DFT results

When a pair made of a N substitutional on O and a Ga substitutional on Al (NO–GaAl) in alpha-Al<sub>2</sub>O<sub>3</sub> (R-3c) is calculated with HSE06 hybrid DFT (remark: Ga_Al–N_O(+4) may not be converged), the transition level ε(4+/3+) measured from the VBM is 0.27 eV and the transition level ε(4+/3+) measured down from the CBM is 7.84 eV.

We ran PBEsol+DMFT on Sr3TiFe2O9 (P4/mmm) (-0.8% uniaxial strain along [110]) and found that its largest paramagnetic-state d-shell local moment at long times is 3.731 μB and its largest instantaneous d-electron local moment is 3.897 μB.

We ran r2SCAN meta-GGA on Sc<sub>4</sub>Ir<sub>2</sub>Zn intermetallic (R-3m) and found that its average Bader volume of Sc is 11.5 Å3, its average Bader volume of Ir is 34.3 Å3 and its average Bader volume of Zn is 18.2 Å3.

When Fe<sub>2</sub>Pd<sub>6</sub>Ga intermetallic (Fmmm) is calculated with r2SCAN meta-GGA, the stiffness matrix element C<sub>44</sub> is 84.7 GPa, the stiffness matrix element C<sub>55</sub> is 38.3 GPa and the stiffness matrix element C<sub>66</sub> is 85.2 GPa.

When titanium tantalum boride (TiTaB<sub>4</sub>) (I-4m2) is calculated with r2SCAN meta-GGA, the hyperbolic bandwidth is 0.00 eV and the mean ε2 over 800–2500 nm (interband only, no Drude term) is 43.

We ran r2SCAN+rVV10 on Cu(111) in contact with V<sub>2</sub>O<sub>5</sub>(001) (shcherbinaite type) and found that its equilibrium interfacial distance d<sub>0</sub> is 1.35 Å.

We ran r2SCAN meta-GGA on aluminum tin oxide (Al<sub>4</sub>SnO<sub>8</sub>) (C2/m) and found that its net magnetization is 0.00 μB per atom.

When strontium platinum boride (SrPt<sub>12</sub>B<sub>6</sub>) (R-3m) is calculated with r2SCAN meta-GGA, the free-carrier plasma frequency is 3.08 eV, the √⟨v_F²⟩ is 4.23 ×10⁵ m/s, the figure of merit ρ<sub>0λ</sub> is 24.2 ×10⁻¹⁶ Ω m², the ħω_p,min is 2.89 eV, the ω<sub>p</sub>,max is 3.16 eV and the best-axis ρλ is 23.0 ×10⁻¹⁶ Ω m².

We ran r2SCAN meta-GGA on LaAgAl intermetallic (C2/m) and found that its colour parameter L* is 80, its CIELAB a* is -3, its CIELAB b* is 4 and its C* value in CIELAB color space is 5.

When A15 Ti<sub>3</sub>Ir is calculated with r2SCAN meta-GGA, the R at λ = 450 nm is 54 %, the R at λ = 550 nm is 64 %, the R at λ = 633 nm is 65 % and the R at λ = 650 nm is 65 %.

When Sc<sub>2</sub>CoAl<sub>8</sub> intermetallic (P4/mmm) is calculated with HSE06 hybrid DFT, the computed bandgap energy is 0.00 eV.

We ran r2SCAN meta-GGA on CuAmOSe (P4/nmm) and found that its absorptive part of the interband relative permittivity at 3 eV is 6.1 and its absorptive part of the interband relative permittivity at 5 eV is 5.0.

When V4FeRu (P4/mmm) is calculated with r2SCAN meta-GGA, the net magnetization is 0.06 μB per atom.

We ran r2SCAN meta-GGA on CuAu<sub>6</sub>Al<sub>3</sub> intermetallic (P2<sub>1</sub>/m) and found that its average volume per atom is 17.3 Å³ per atom.

When ordered Ta<sub>0.5</sub>Nb<sub>1.5</sub>PtSi<sub>2</sub> (Cm) is calculated with GAM, the DOS near E<sub>F</sub> (about ±0.2 eV) is 0.332 states/eV per atom.

We ran r2SCAN+U on Ba2MgFeO6 (Fm-3m) and found that its closest Fe–O contact distance is 1.87 Å, its closest Mg–O contact distance is 2.12 Å and its closest Ba–O contact distance is 2.82 Å.